According to r2SCAN, at 300 K with vibrations, MgNiAl2 in Cmcm has a volume at 300 K with vibrations by r2SCAN of 15.78 Å³ per atom.
At the r2SCAN, at 300 K with vibrations level, PdTl in P63/mmc shows a volume at 300 K with vibrations by r2SCAN of 21.97 Å³ per atom.
At the r2SCAN, at 300 K with vibrations level, Zr4GeSi3 in P2_1/m shows a volume at 300 K with vibrations by r2SCAN of 18.09 Å³ per atom.